Computed values

With HSE06 + SOC, we obtain for holes in Ba4BiSbO (I4mm) a peak thermoelectric power factor per relaxation time at room temperature of 3.4 ×10¹⁰ W/(m K² s), a peak thermoelectric power factor per relaxation time at 600 K of 7.8 ×10¹⁰ W/(m K² s) and a peak thermoelectric power factor per relaxation time at 900 K of 12 ×10¹⁰ W/(m K² s).
Calculations on a silver vacancy defect (VAg) in TmAgSe2 (P212121, no. 19) (at the chemical potential limit most favorable to the defect) with r²SCAN with HSE06 band edges yield a defect formation energy at the valence band maximum (q = 0) of 0.61 eV and a defect formation energy at the valence band maximum (q = -1) of 0.64 eV.
Calculations on interstitial Cu in witherite (BaCO3) (Pnma) with r²SCAN with HSE06 band edges (remark: further charges may be stable) yield an unpaired-spin count for q = +2 of 1, an unpaired-spin count for q = +1 of 0.00 and an unpaired-spin count for q = -1 of 0.00.
With r²SCAN+rVV10 shifted to the HSE06 gap, we obtain for Mg2CdBr6 (P-31m) a refractive index perpendicular to the c axis at 589 nm of 1.94 and a refractive index at 589 nm for light polarized along c of 1.91.
With HSE, we obtain for the sodium–zinc complex (Na_Zn–Zn_i) in zincite (ZnO) (remark: Na_Zn–Zn_i(+1) has rearranged away from the named sites; a level of Na_Zn may be missing) an E_bind (energy released on pairing) for Na_Zn⁻¹ + Zn_i⁺² -> (Na_Zn–Zn_i)⁺¹ of 2.36 eV.
Calculations on wolframite-type ScTaO4 (P2/c) (+2.4% uniaxial strain along [010], other dimensions held) with SCAN (remark: doubtful) yield an orientationally averaged effective hole mass (harmonic average) of 3.348 m0.
Calculations on C9H15ClN2O3 (P21) with r²SCAN+rVV10 yield an electron effective mass mn* (density of states) of 4.1 m0, a NC (300 K) of 2.1e+20 cm^-3, an energy difference between the first and second conduction bands of 0.40 eV, a mh* of 4.8 m0, a valence band DOS mass of 4.4 m0 and a Nv at room temperature of 2.3e+20 cm^-3.
With r²SCAN, we obtain for the (10-11) surface of SrRhTeO6 (P312) (ending in O over O and Te) an electron work function of 5.8 eV.
With HSE, we obtain for hole carriers in SmN (Fm-3m, no. 225) a Seebeck coefficient at 900 K and a carrier concentration of 1e+18 cm⁻³ of 3 uV/K, a Seebeck coefficient at 900 K and a carrier concentration of 1e+19 cm⁻³ of 446 uV/K, a Seebeck coefficient at 900 K and a carrier concentration of 1e+20 cm⁻³ of 315 uV/K and a Seebeck coefficient at 900 K and a carrier concentration of 1e+21 cm⁻³ of 168 uV/K.
Calculations on Li2ThSnBr8 (P-1, no. 2) with HSE yield a calculated band gap of 3.7 eV.
With r²SCAN, we obtain for BaZnSbF (P4/nmm, no. 129) a bulk/shear modulus ratio of 2.34, a longitudinal speed of sound of 3.53 km s⁻¹, a transverse speed of sound of 1.84 km s⁻¹, a vm of 2.06 km s⁻¹, a Debye temperature (ΘD) of 212 K and a glass limit of κ_lat of 0.48 W/(m K).
Calculations on VMn3Pd12 (P4/mmm) with r²SCAN yield a shear modulus of 63.4 GPa, a Young's modulus of elasticity of 169 GPa, a Poisson ratio (ν) of 0.33, a calculated density of 10.5 g/cm³, a bulk modulus (K) of 165 GPa and a universal anisotropy of 1.2.
Calculations on In0.625Ga0.375As0.0625P0.9375/In0.125Al0.4375Ga0.4375P, pseudomorphic on AlAs0.5625P0.4375(001) with HSE06 + SOC yield a conduction band offset (In0.125Al0.4375Ga0.4375P relative to In0.625Ga0.375As0.0625P0.9375) of 0.003 eV, a valence band offset (In0.625Ga0.375As0.0625P0.9375 relative to In0.125Al0.4375Ga0.4375P) of 0.338 eV, a calculated energy gap of In0.625Ga0.375As0.0625P0.9375 of 1.703 eV and a calculated energy gap of In0.125Al0.4375Ga0.4375P of 2.044 eV.
Calculations on a neutral oxygen vacancy defect (VO) in Zn2As2O7 (P21/c, no. 14) (at the O-rich extreme) with r²SCAN yield a defect formation enthalpy ΔHf of 1.9 eV.
Calculations on CuMg14CoO16 (Pmmm, no. 47) with r²SCAN+U yield a B0 of 169 GPa.
With r²SCAN+U, we obtain for Sr2CrF6 (P42/mnm) a Bader partial charge averaged over Sr sites of 1.72 e, a Bader partial charge averaged over Cr sites of 1.62 e and a Bader partial charge averaged over F sites of -0.84 e.
With r²SCAN+D3(BJ), we obtain for Hf3TaS6Se2 (C2/m, no. 12) a density of states within about 0.4 eV of the Fermi energy of 0.340 states/eV per atom.
Calculations on the (10-1) Ho2W2C3 surface (C2/m, no. 12) with r²SCAN yield an E_surf of 2.4 J/m^2.
With r²SCAN, we obtain for a random alloy of W0.762Mo0.238Si2 (I4/mmm) a cell volume per atom of 13 Å³ per atom.
Calculations on CaIr2O6 (P-31m, no. 162) with r²SCAN yield a mean Ca Bader volume of 12.3 Å³, a mean Ir Bader volume of 11.6 Å³ and a mean O Bader volume of 13.4 Å³.
With MACE-MPA-0 (machine-learned potential), we obtain for Mg4AuCu2Ga (R-3m, no. 166) a lowest zone-center optical phonon frequency (negative if imaginary) of 54.39 cm⁻¹.
With r²SCAN, we obtain for alpha-Ce2S3 (Pnma) an electron occupation of the 5d subshell per cerium atom of 1.7, an electron occupation of the 4f subshell per cerium atom of 1.1, an EF-referenced center of mass of the occupied Ce 4f partial DOS of -0.53 eV, an electron occupation of the 3p subshell per sulfur atom of 4.6 and an EF-referenced center of mass of the occupied S 3p partial DOS of -3.25 eV.
Calculations on Ca2Pd2Zn (C2/c, no. 15) with r²SCAN yield an unscreened intraband plasma energy of 4.10 eV, a smallest eigenvalue of the unscreened plasma frequency tensor of 3.45 eV, a lowest plasmon energy of 7.29 eV, a plasmonic FOM (−Re ε/Im ε) at 633 nm of 0.57, an absorptance averaged over the solar spectrum in the opaque limit of 38 % and a T_vis of a 10 nm film of 41 %.
Calculations on Ga5Cr3O12 (P21/m, no. 11) with r²SCAN+U yield a cell volume per atom of 11 Å³ per atom.
Calculations on rhenium replacing silicon (ReSi) in 3C-SiC with r²SCAN with HSE06 band edges yield a trap level Et − Ev (+2/+3) of 0.08 eV, a trap level Et − Ev (+1/+2) of 0.48 eV, a trap depth Ec − Et (+1/+2) of 1.75 eV, a trap level Et − Ev (0/+1) of 2.23 eV and a donor ionization energy (0/+1) of 0.00 eV.
Calculations on HfNbTe4 (P-3m1, no. 164) with r²SCAN+rVV10 (remark: the magnetic order is undecided) yield a magnetic moment of 0.1 Bohr magnetons per atom.
With r²SCAN+rVV10, we obtain for antifluorite sodium oxide (110) with a tetragonal zinc germanium phosphide (110) overlayer a work per unit area to separate the interface into two free surfaces of 1.52 J/m^2, a minimum atom–atom distance between film and substrate of 1.88 Å and an interface dipole Δ of 3.44 eV.
Calculations on C2HCsN8 (Pc, no. 7) with r²SCAN+rVV10 yield an energy above the ground-state hull of 217 meV/atom, a cohesive energy of 4.73 eV/atom and a calculated density of 2.80 g/cm³.
Calculations on CaPtLi2 (P4/mmm, no. 123) (keeping the CaPtAu2 lattice) with MACE-MPA-0 (machine-learned potential) yield a lowest zone-center optical phonon frequency (negative if imaginary) of -39.94 cm⁻¹.
Calculations on the (111) BaMgCoF6 surface (C2/c, no. 15) (F-terminated, with Co and F beneath, from the bulk band edges) with HSE yield a surface ionization energy of 6.9 eV.
Calculations on AcUZrS6 (P-31c, no. 163) with r²SCAN+rVV10 yield a formation enthalpy of -1.9 eV/atom.
Calculations on YFe4Si2 (Pnnm, no. 58) with r²SCAN yield a cell volume per atom of 14 Å³ per atom.